Sc$_4$MnRu$_3$ (No. 139) / r2SCAN + spin-orbit coupling / m$_{orb}$(Sc) for M ∥ a -0.002 μB
Ta$_2$RhSe$_6$ (No. 12) / r2SCAN+rVV10 / interband contribution to ε$_2$ at 0.5 eV 20 / interband contribution to ε$_2$ at 0.75 eV 6.2 / interband contribution to ε$_2$ at 1 eV 5.8 / interband contribution to ε$_2$ at 1.25 eV 5.1 / interband contribution to ε$_2$ at 1.5 eV 4.3 / interband contribution to ε$_2$ at 2 eV 5.9
Nb$_{12}$Pt$_3$In (No. 47) / DFT (r2SCAN) / In 5p orbital occupancy per atom 2.3 / In 5p-band center vs. E$_F$ (occupied states) -2.88 eV
CsCrO3Cl (#62) / hybrid DFT (HSE06) / calculated energy gap 4.39 eV
MnThSe$_3$ (No. 63) / r2SCAN and PBEsol+U / optical permittivity ε$_{opt}$ 10.3 / ionic contribution to the dielectric constant 16.6 / refractive index 3.21 / birefringence Δn 0.132 / R (below E$_g$) 0.275 / high-frequency polarizability α$_∞$ 21.8 Å³ per formula unit
Y$_2$S$_3$ (No. 148), constrained to the Sc$_2$S$_3$ lattice / DFT (r2SCAN) / calculated smallest direct gap 2.645 eV; vs experimental value: unstrained Y2S3 (monoclinic, P21/m): band gap 2.58 eV
C$_{12}$H$_8$CoN$_2$O$_6$ (No. 15) / r2SCAN+rVV10 / monolayer thickness excluding van der Waals radii 4.57 Å / strain ε of the layer when freed from the bulk -0.5 % / centre-to-centre layer separation in the crystal 5.32 Å / shortest distance between atoms in adjacent layers 2.16 Å
SrZn(SO$_4$)$_2$ (No. 148) / DFT (r2SCAN) / electron density-of-states effective mass 0.52 m₀ / CB effective density of states at room temperature 9.5e+18 cm⁻³ / energy separation to the next conduction band 2.26 eV / hole mass 4.2 m₀ / DOS effective mass m*$_{DOS}$ (holes) 18 m₀ / N$_v$ at room temperature 1.9e+21 cm⁻³
La$_5$Sn$_3$O (No. 140) / DFT (r2SCAN) / bulk resistivity times mean free path along the axis where the product is largest 102 ×10⁻¹⁶ Ω m² / charge-current spin polarization P$_j$ 45 %
Sr$_2$Mg$_3$GaSn$_4$ (No. 115) / DFT (r2SCAN) / unscreened plasma frequency 4.34 eV / root-mean-square Fermi velocity 10.0 ×10⁵ m/s / product of resistivity and mean free path 29.4 ×10⁻¹⁶ Ω m² / minimum plasma frequency 0.59 eV / largest principal value of ω$_p$ 5.30 eV / ρλ product along the best axis 19.8 ×10⁻¹⁶ Ω m²
Ce$_6$TiSi$_2$S$_{14}$ (No. 143) / DFT (r2SCAN) / formation energy from the elements -1.98 eV per atom
AgPdO$_2$ (No. 47) / DFT (r2SCAN) / formation energy from the elements -0.40 eV per atom